Simulation summary

With DFT (r2SCAN), we obtain for AgGa4Al3 (C2/m) a plasma frequency of 9.04 eV, a root-mean-square Fermi velocity of 12.8 ×10⁵ m/s, a ρλ of 8.08 ×10⁻¹⁶ Ω m², a ħω_p,min of 8.30 eV, a largest principal plasma frequency of 9.69 eV and a ρλ along the most favorable axis of 7.06 ×10⁻¹⁶ Ω m².
With DFT (r2SCAN), we obtain for Ta$_3$Nb$_8$Pt$_2$ (#2) a plasma frequency of 3.20 eV, a root-mean-square Fermi velocity of 2.96 ×10⁵ m/s, a ρλ of 15.6 ×10⁻¹⁶ Ω m², a ħω_p,min of 3.00 eV, a largest principal plasma frequency of 3.42 eV and a ρλ along the most favorable axis of 14.3 ×10⁻¹⁶ Ω m².
Calculations on YAgAs$_2$ (#139) with DFT (r2SCAN) yield a plasma frequency of 5.11 eV, a root-mean-square Fermi velocity of 10.6 ×10⁵ m/s, a ρλ of 22.7 ×10⁻¹⁶ Ω m², a ħω_p,min of 1.11 eV, a largest principal plasma frequency of 6.21 eV and a ρλ along the most favorable axis of 15.6 ×10⁻¹⁶ Ω m².
With DFT (r2SCAN), we obtain for Ag$_4$Au$_4$Ge (#139) a plasma frequency of 5.86 eV, a root-mean-square Fermi velocity of 9.09 ×10⁵ m/s, a ρλ of 13.6 ×10⁻¹⁶ Ω m², a ħω_p,min of 5.80 eV, a largest principal plasma frequency of 5.99 eV and a ρλ along the most favorable axis of 11.8 ×10⁻¹⁶ Ω m².
Calculations on Ba$_2$Ag$_3$ZnBi$_4$ (#115) with r²SCAN+rVV10 yield a plasma frequency of 3.84 eV, a root-mean-square Fermi velocity of 10.3 ×10⁵ m/s, a ρλ of 38.0 ×10⁻¹⁶ Ω m², a ħω_p,min of 0.55 eV, a largest principal plasma frequency of 4.69 eV and a ρλ along the most favorable axis of 25.7 ×10⁻¹⁶ Ω m².
Calculations on ZrCu$_4$Ga (#216) with DFT (r2SCAN) yield a plasma frequency of 3.98 eV, a root-mean-square Fermi velocity of 3.84 ×10⁵ m/s and a ρλ of 12.6 ×10⁻¹⁶ Ω m².
With DFT (r2SCAN), we obtain for Sc4IrPd2Sn (R-3m) a plasma frequency of 3.99 eV, a root-mean-square Fermi velocity of 4.74 ×10⁵ m/s, a ρλ of 15.4 ×10⁻¹⁶ Ω m², a ħω_p,min of 3.26 eV, a largest principal plasma frequency of 4.31 eV and a ρλ along the most favorable axis of 13.2 ×10⁻¹⁶ Ω m².
Calculations on Ba$_7$In$_4$Ge$_9$ (#42) with DFT (r2SCAN) yield a plasma frequency of 1.48 eV, a root-mean-square Fermi velocity of 2.23 ×10⁵ m/s, a ρλ of 58.1 ×10⁻¹⁶ Ω m², a ħω_p,min of 1.07 eV, a largest principal plasma frequency of 2.08 eV and a ρλ along the most favorable axis of 33.8 ×10⁻¹⁶ Ω m².
Calculations on TiFeRhGe (#216) with DFT (r2SCAN) yield a plasma frequency of 2.78 eV, a root-mean-square Fermi velocity of 3.67 ×10⁵ m/s and a ρλ of 23.8 ×10⁻¹⁶ Ω m².
With DFT (r2SCAN), we obtain for AlTi$_3$N$_4$ (#221) a plasma frequency of 6.62 eV, a root-mean-square Fermi velocity of 6.52 ×10⁵ m/s and a ρλ of 7.59 ×10⁻¹⁶ Ω m².
Calculations on Bi$_2$CrS$_4$ (#12) with DFT (r2SCAN) yield a plasma frequency of 0.60 eV, a root-mean-square Fermi velocity of 2.14 ×10⁵ m/s, a ρλ of 313 ×10⁻¹⁶ Ω m², a ħω_p,min of 0.35 eV, a largest principal plasma frequency of 0.77 eV and a ρλ along the most favorable axis of 219 ×10⁻¹⁶ Ω m².
Calculations on Ce$_2$YRu$_2$ (#15) with DFT (r2SCAN) yield a plasma frequency of 2.05 eV, a root-mean-square Fermi velocity of 1.84 ×10⁵ m/s, a ρλ of 23.5 ×10⁻¹⁶ Ω m², a ħω_p,min of 1.86 eV, a largest principal plasma frequency of 2.30 eV and a ρλ along the most favorable axis of 19.0 ×10⁻¹⁶ Ω m².